{"compound": "Pd2CuGa", "space_group": "I4/mmm", "method": "r2SCAN", "plasma frequency [eV]": 7.09, "rms Fermi velocity [×10⁵ m/s]": 10.7, "resistivity times mean free path [×10⁻¹⁶ Ω m²]": 10.6, "lowest plasma frequency [eV]": 6.08, "highest plasma frequency [eV]": 8.77, "resistivity times mean free path along best axis [×10⁻¹⁶ Ω m²]": 7.12}
{"compound": "ordered Ba₀.₅Sr₀.₅Ga₀.₅Al₀.₅", "space_group": "Amm2, no. 38", "method": "r2SCAN", "plasma frequency [eV]": 2.55, "rms Fermi velocity [×10⁵ m/s]": 2.95, "resistivity times mean free path [×10⁻¹⁶ Ω m²]": 24.0, "lowest plasma frequency [eV]": 1.68, "highest plasma frequency [eV]": 3.10, "resistivity times mean free path along best axis [×10⁻¹⁶ Ω m²]": 16.3}
{"compound": "HfNi₂Sb₂Zn", "space_group": "I4̄2d, no. 122", "method": "r2SCAN", "plasma frequency [eV]": 0.62, "rms Fermi velocity [×10⁵ m/s]": 2.81, "resistivity times mean free path [×10⁻¹⁶ Ω m²]": 378, "lowest plasma frequency [eV]": 0.61, "highest plasma frequency [eV]": 0.62, "resistivity times mean free path along best axis [×10⁻¹⁶ Ω m²]": 378}
{"compound": "La₃NPd", "space_group": "P2/m, no. 10", "method": "r2SCAN+rVV10", "plasma frequency [eV]": 2.05, "rms Fermi velocity [×10⁵ m/s]": 2.84, "resistivity times mean free path [×10⁻¹⁶ Ω m²]": 34.7, "lowest plasma frequency [eV]": 1.41, "highest plasma frequency [eV]": 2.62, "resistivity times mean free path along best axis [×10⁻¹⁶ Ω m²]": 21.5}
{"compound": "N₂PTi₄", "space_group": "Cmcm, no. 63", "method": "r2SCAN", "plasma frequency [eV]": 2.85, "rms Fermi velocity [×10⁵ m/s]": 2.38, "resistivity times mean free path [×10⁻¹⁶ Ω m²]": 16.9, "lowest plasma frequency [eV]": 2.17, "highest plasma frequency [eV]": 3.41, "resistivity times mean free path along best axis [×10⁻¹⁶ Ω m²]": 11.8}
{"compound": "IrMn₈Mo₃", "space_group": "P3m1, no. 156", "method": "r2SCAN", "plasma frequency [eV]": 1.42, "rms Fermi velocity [×10⁵ m/s]": 1.15, "resistivity times mean free path [×10⁻¹⁶ Ω m²]": 30.5, "lowest plasma frequency [eV]": 0.97, "highest plasma frequency [eV]": 1.60, "resistivity times mean free path along best axis [×10⁻¹⁶ Ω m²]": 24.8}
{"compound": "ordered MgIn₀.₅Al₀.₅", "space_group": "R3̄m, no. 166", "method": "r2SCAN", "plasma frequency [eV]": 8.86, "rms Fermi velocity [×10⁵ m/s]": 13.3, "resistivity times mean free path [×10⁻¹⁶ Ω m²]": 8.78, "lowest plasma frequency [eV]": 8.10, "highest plasma frequency [eV]": 9.22, "resistivity times mean free path along best axis [×10⁻¹⁶ Ω m²]": 8.28}
{"compound": "B₂FeSc", "space_group": "Pnma, no. 62", "method": "r2SCAN", "plasma frequency [eV]": 1.36, "rms Fermi velocity [×10⁵ m/s]": 2.02, "resistivity times mean free path [×10⁻¹⁶ Ω m²]": 62.2, "lowest plasma frequency [eV]": 1.23, "highest plasma frequency [eV]": 1.45, "resistivity times mean free path along best axis [×10⁻¹⁶ Ω m²]": 58.7}
{"compound": "AlMnPt", "space_group": "P6₃/mmc, no. 194", "method": "r2SCAN", "plasma frequency [eV]": 6.39, "rms Fermi velocity [×10⁵ m/s]": 8.64, "resistivity times mean free path [×10⁻¹⁶ Ω m²]": 10.9, "lowest plasma frequency [eV]": 6.27, "highest plasma frequency [eV]": 6.62, "resistivity times mean free path along best axis [×10⁻¹⁶ Ω m²]": 9.60}
{"compound": "CuLa₂Sn₃", "space_group": "Cm, no. 8", "method": "r2SCAN", "plasma frequency [eV]": 2.38, "rms Fermi velocity [×10⁵ m/s]": 3.14, "resistivity times mean free path [×10⁻¹⁶ Ω m²]": 29.7, "lowest plasma frequency [eV]": 2.00, "highest plasma frequency [eV]": 2.71, "resistivity times mean free path along best axis [×10⁻¹⁶ Ω m²]": 21.7}
{"compound": "C₂SbSc₄Se", "space_group": "P6̄m2, no. 187", "method": "r2SCAN", "plasma frequency [eV]": 3.26, "rms Fermi velocity [×10⁵ m/s]": 6.60, "resistivity times mean free path [×10⁻¹⁶ Ω m²]": 37.0, "lowest plasma frequency [eV]": 0.60, "highest plasma frequency [eV]": 3.98, "resistivity times mean free path along best axis [×10⁻¹⁶ Ω m²]": 25.7}
{"compound": "Al₈Ir₂V", "space_group": "Immm, no. 71", "method": "r2SCAN", "plasma frequency [eV]": 2.60, "rms Fermi velocity [×10⁵ m/s]": 5.15, "resistivity times mean free path [×10⁻¹⁶ Ω m²]": 41.8, "lowest plasma frequency [eV]": 1.40, "highest plasma frequency [eV]": 3.88, "resistivity times mean free path along best axis [×10⁻¹⁶ Ω m²]": 21.4}
{"compound": "Zr4Ti2Zn3C3", "space_group": "C2/c", "method": "r2SCAN", "plasma frequency [eV]": 2.56, "rms Fermi velocity [×10⁵ m/s]": 2.67, "resistivity times mean free path [×10⁻¹⁶ Ω m²]": 21.9, "lowest plasma frequency [eV]": 1.55, "highest plasma frequency [eV]": 3.01, "resistivity times mean free path along best axis [×10⁻¹⁶ Ω m²]": 16.4}
{"compound": "Ca₂In₃Ir", "space_group": "P6₃/mmc, no. 194", "method": "r2SCAN", "plasma frequency [eV]": 3.58, "rms Fermi velocity [×10⁵ m/s]": 5.10, "resistivity times mean free path [×10⁻¹⁶ Ω m²]": 20.5, "lowest plasma frequency [eV]": 3.57, "highest plasma frequency [eV]": 3.58, "resistivity times mean free path along best axis [×10⁻¹⁶ Ω m²]": 20.0}
{"compound": "Al₃Pd₄Ti", "space_group": "R3̄m, no. 166", "method": "r2SCAN", "plasma frequency [eV]": 3.48, "rms Fermi velocity [×10⁵ m/s]": 3.58, "resistivity times mean free path [×10⁻¹⁶ Ω m²]": 16.9, "lowest plasma frequency [eV]": 3.37, "highest plasma frequency [eV]": 3.54, "resistivity times mean free path along best axis [×10⁻¹⁶ Ω m²]": 16.4}
{"compound": "BaYMg2", "space_group": "P4/mmm", "method": "r2SCAN", "plasma frequency [eV]": 3.22, "rms Fermi velocity [×10⁵ m/s]": 3.96, "resistivity times mean free path [×10⁻¹⁶ Ω m²]": 20.0, "lowest plasma frequency [eV]": 2.57, "highest plasma frequency [eV]": 3.50, "resistivity times mean free path along best axis [×10⁻¹⁶ Ω m²]": 17.5}
{"compound": "Co₃Pt₅", "space_group": "Cmmm, no. 65", "method": "r2SCAN", "plasma frequency [eV]": 5.09, "rms Fermi velocity [×10⁵ m/s]": 4.70, "resistivity times mean free path [×10⁻¹⁶ Ω m²]": 11.0, "lowest plasma frequency [eV]": 4.78, "highest plasma frequency [eV]": 5.29, "resistivity times mean free path along best axis [×10⁻¹⁶ Ω m²]": 10.3}
{"compound": "MoSi", "space_group": "P213", "method": "r2SCAN", "plasma frequency [eV]": 3.85, "rms Fermi velocity [×10⁵ m/s]": 3.66, "resistivity times mean free path [×10⁻¹⁶ Ω m²]": 12.4}
{"compound": "CrMgRu₂", "space_group": "P4/mmm, no. 123", "method": "r2SCAN", "plasma frequency [eV]": 4.42, "rms Fermi velocity [×10⁵ m/s]": 3.73, "resistivity times mean free path [×10⁻¹⁶ Ω m²]": 10.6, "lowest plasma frequency [eV]": 2.02, "highest plasma frequency [eV]": 5.22, "resistivity times mean free path along best axis [×10⁻¹⁶ Ω m²]": 7.57}
{"compound": "BaGe3", "space_group": "P63/mmc", "method": "r2SCAN", "plasma frequency [eV]": 5.70, "rms Fermi velocity [×10⁵ m/s]": 10.8, "resistivity times mean free path [×10⁻¹⁶ Ω m²]": 18.4, "lowest plasma frequency [eV]": 2.48, "highest plasma frequency [eV]": 9.23, "resistivity times mean free path along best axis [×10⁻¹⁶ Ω m²]": 8.21}
{"compound": "HfRu6P4", "space_group": "P-6m2", "method": "r2SCAN", "plasma frequency [eV]": 2.85, "rms Fermi velocity [×10⁵ m/s]": 3.26, "resistivity times mean free path [×10⁻¹⁶ Ω m²]": 21.9, "lowest plasma frequency [eV]": 2.16, "highest plasma frequency [eV]": 3.87, "resistivity times mean free path along best axis [×10⁻¹⁶ Ω m²]": 12.5}
{"compound": "Al₂Fe₃Ga", "space_group": "Pmmm, no. 47", "method": "r2SCAN", "plasma frequency [eV]": 2.91, "rms Fermi velocity [×10⁵ m/s]": 4.34, "resistivity times mean free path [×10⁻¹⁶ Ω m²]": 26.3, "lowest plasma frequency [eV]": 2.80, "highest plasma frequency [eV]": 2.97, "resistivity times mean free path along best axis [×10⁻¹⁶ Ω m²]": 23.9}
{"compound": "CuSe₄Y₂", "space_group": "P2₁/m, no. 11", "method": "r2SCAN", "plasma frequency [eV]": 3.32, "rms Fermi velocity [×10⁵ m/s]": 11.7, "resistivity times mean free path [×10⁻¹⁶ Ω m²]": 51.9, "lowest plasma frequency [eV]": 0.15, "highest plasma frequency [eV]": 5.75, "resistivity times mean free path along best axis [×10⁻¹⁶ Ω m²]": 17.3}
{"compound": "Ag₂IrLa₃", "space_group": "Cmmm, no. 65", "method": "r2SCAN", "plasma frequency [eV]": 3.34, "rms Fermi velocity [×10⁵ m/s]": 3.56, "resistivity times mean free path [×10⁻¹⁶ Ω m²]": 17.1, "lowest plasma frequency [eV]": 2.93, "highest plasma frequency [eV]": 3.95, "resistivity times mean free path along best axis [×10⁻¹⁶ Ω m²]": 12.3}